First-principles data

r2SCAN + SOC gives CuMg2InSe4 (Cm) (remark: The undoped crystal's own electrons and holes change the coefficient by 10 μV/K or more up to 10¹⁸ per cm³ at 300 K, up to 10¹⁹ at 600 K and up to 10²⁰ at 900 K, and the second set's often at heavier doping and lower temperature too. Those values, of which some even have their sign reversed, hang on the gap, and on giving electrons and holes the same relaxation time. r2SCAN usually makes a gap too narrow. HSE06 gives these bands a gap of 1.02 eV) an undoped Seebeck coefficient along the best-conducting direction at 300 K of -146 μV/K, an undoped Seebeck coefficient along the best-conducting direction at 600 K of -61 μV/K, an undoped Seebeck coefficient along the best-conducting direction at 900 K of -45 μV/K, an undoped Seebeck coefficient along the second-best conducting direction at 300 K of -408 μV/K, an undoped Seebeck coefficient along the second-best conducting direction at 600 K of -233 μV/K and an undoped Seebeck coefficient along the second-best conducting direction at 900 K of -187 μV/K.
hybrid DFT (HSE06) gives Ba(AsF₃)(AsF₆)₂ (P2₁2₁2₁) a calculated minimum direct band gap of 7.09 eV and a calculated band gap including spin-orbit coupling of 7.09 eV.
r2SCAN+U+rVV10 predicts that V₃IBr₇ (Cm) has a hull distance of 21 meV atom⁻¹, a density of 4.51 g/cm^3 and an energy of formation including the spin-orbit interaction of -1.015 eV per atom.
DFT (r2SCAN) predicts that Cu₅Ge (Cmmm) has a formation enthalpy of 0.02 eV per atom.
DFT (r2SCAN) gives the (11-20) surface of HfPd2P2 (P-3m1) (7.8 Å film) a N(E) within ~0.2 eV of E_F of 0.519 states/eV per atom.
hybrid DFT (HSE06) predicts that the (112̄0) facet of PdNiSn₂ (P3̄m1) (slab thickness = 8.0 Å) has a calculated band gap E_g of 0.00 eV.
HSE06+D3 predicts that BeZnIBr3 (P1) has a calculated band gap E_g of 4.99 eV.
MS-B86bl gives Ga₅AlN₂As₄ (Cm) ([001] axis strained uniaxially by -3%) (remark: doubtful: the average over energy may be far from the value at the Fermi level itself, and can even change the other way) a N(E) within ~0.4 eV of E_F of 0.033 states/eV per atom.
DFT (r2SCAN) gives Na₂AlUS₅ (Cmc2₁) a shortest Al–S bond length of 2.14 Å, a shortest U–S bond length of 2.45 Å and a shortest Na–S bond length of 2.82 Å.
DFT (r2SCAN) gives Sc₂ZrB₆ (P6/mmm) a cell volume per atom of 10.1 Å³ per atom.
DFT (r2SCAN) gives a neutral Se vacancy (VSe) in K₃WAsSe₃ (Pnma) (at the Se-rich extreme) a formation energy of 3.23 eV.
DD-r2SCANH gives Ag₂Al₂STe₂Se (C2) a calculated band gap E_g of 2.47 eV.
r2SCAN + SOC gives full-Heusler Co₂ZrGa (Fm3̄m) a magnetic anisotropy constant K of -0.82 MJ/m³ and a magnetocrystalline anisotropy energy of -0.14 meV per magnetic atom.
DFT (r2SCAN) predicts that Zr₃NiO (Cmcm) has an avg. Bader charge (Zr) of 1.19 e, an avg. Bader charge (Ni) of -2.05 e and an avg. Bader charge (O) of -1.51 e.
r2SCAN+U and HSE06 gives Er₂Co(SO₄)₂(TeO₃)₂ (P1̄) an electronic part of the relative permittivity (ε_el) of 3.19, a lattice contribution to the static dielectric constant of 5.43, a RI of 1.79, an optical birefringence of 0.100, a normal-incidence reflectivity from ε_∞ of 0.080 and an electronic part of the polarisability (α_el) of 28.3 Å³ per formula unit.
DFT (r2SCAN) predicts that the (210) facet of YbNi (Pnma) (outermost layer Ni, subsurface Yb) has an out-of-plane displacement of outer nickel atoms (positive away from the slab centre) of -0.32 Å.
r2SCAN with HSE06 band edges predicts that the InAlP₂(001)–Zr₃Cu₄Si₂ interface (remark: this method failed its lab check) has a Φ_Bn of 0.77 eV and a Φ_Bp of 1.46 eV.
DFT (r2SCAN) predicts that La₂Pd₂Sn (Immm) has an elastic tensor component C11 of 131 GPa, an elastic tensor component C12 of 68.5 GPa, an elastic tensor component C13 of 62.5 GPa, an elastic tensor component C22 of 111 GPa, an elastic tensor component C23 of 57.4 GPa and an elastic tensor component C33 of 118 GPa.
DFT (PBEsol) predicts that KSc₂NbO₆ (R3) has a softest optical mode frequency at q = 0 (negative if unstable) of 123.3 cm-1, a mean high-frequency relative permittivity of 4.609, an orientationally averaged refractive index in the long-wavelength limit of 2.147 and a double refraction (n_e − n_o) of -0.065.
TASK gives HfZrAl₂ (Amm2) a N(E) within ~0.2 eV of E_F of 0.508 states/eV per atom and an average band velocity magnitude at E_F of 5.435 10⁵ m/s.
DFT (PBEsol) gives Mg8Sr3Er (P-4m2) a density of 2.946 g/cm^3, a ⟨d_NN⟩ of 3.272 Å, an a of 6.277 Å, a cell parameter along the c axis of 8.935 Å, a mean Sr–neighbor distance (16 nearest neighbors) of 3.739 Å and a mean Er–neighbor distance (16 nearest neighbors) of 3.699 Å.
DFT (LDA) predicts that N substituting for O (4-fold site) in NaBa2Ta3O9 (P-3m1) (1 in 18) has a N(E) within ~0.4 eV of E_F of 0.172 states/eV per atom.
DFT (r2SCAN) predicts that Sc2TiNiIr2Al3 (Amm2) has a 3d-projected local density of states at the Fermi level per eV per scandium atom of 0.50, a 3d-projected local density of states at the Fermi level per eV per titanium atom of 0.89, a 3d-projected local density of states at the Fermi level per eV per nickel atom of 0.39, a 5d-projected local density of states at the Fermi level per eV per iridium atom of 0.26 and a 3p-projected local density of states at the Fermi level per eV per aluminum atom of 0.41.
DFT (PBEsol) predicts that PbCrO4 (P21/c) has a second-order elastic constant C33 of 66.9 GPa, a second-order elastic constant C44 of 25.9 GPa and a second-order elastic constant C66 of 17.4 GPa.
DFT (r2SCAN) gives TlCuHfS3 (Cmcm) a root-mean-square displacement of thallium atoms along a at 298 K of 0.146 Å, an rms displacement u_rms of Tl along [010] at T = 298 K of 0.159 Å, an rms vibrational amplitude of thallium in the c direction at 298 K of 0.226 Å, a root-mean-square displacement of copper atoms along a at 298 K of 0.120 Å, an rms displacement u_rms of Cu along [010] at T = 298 K of 0.129 Å and an rms vibrational amplitude of copper in the c direction at 298 K of 0.098 Å.
r2SCAN+U gives SrLa₃Mn₃CrO₁₂ (R3) (temperature: 600 K) a median free path of the heat carriers of 0.86 nm, a median phonon group velocity (heat-carrying modes) of 2.2 km s⁻¹ and a κ-weighted median phonon relaxation time of 0.40 ps.
DFT (r2SCAN) gives Ca₂IrZn₃Ge₄ (P4̄m2) a bare conduction-electron plasma energy E_p of 5.01 eV, a lowest of the three principal unscreened plasma energies of 3.50 eV, a lowest plasmon frequency of 14.81 eV, a plasmonic quality factor −ε_1/ε_2 at 633 nm of 0.26, a total solar absorptance of an opaque surface of 37 % and a visible light transmission (VLT) through a 10 nm film of 33 %.
DFT (r2SCAN) gives Zr2TiPd4As4 (Pm) a formation enthalpy of -0.87 eV per atom.
r2SCAN shifted to the HSE06 gap predicts that CaBi₂InO₆ (R3) has a long-wavelength refractive index of 2.48, an electronic part of the relative permittivity (ε_el) of 6.14, a n(589 nm) of 2.30, a Δn(λ → ∞) of 0.013, a birefringence (λ = 589 nm) of 0.229 and a direct absorption edge (α = 1 μm⁻¹) of 1.35 eV.
PET-OMat-S (machine-learned potential) predicts that VPd (P4/nmm) (remark: without LO-TO splitting) has a highest-frequency Γ mode without LO–TO splitting of 258 cm-1.
hybrid DFT (HSE06) gives the Sn–Te complex (SnSi–TeSi) in silicon-I a binding energy E_b (Fermi energy at the valence band edge, energy released on pairing) of 0.18 eV, a binding energy E_b (Fermi energy at mid-gap, energy released on pairing) of 0.18 eV, a binding energy E_b (Fermi energy at the conduction band edge, energy released on pairing) of 0.13 eV and a binding energy E_b (neutral pair from neutral constituents, energy released on pairing) of 0.13 eV.
DFT (r2SCAN) predicts that FePd₄Au₃ (P4/mmm) has a R(450 nm) of 54 %, a R(550 nm) of 59 %, a R(633 nm) of 65 % and a R(650 nm) of 66 %.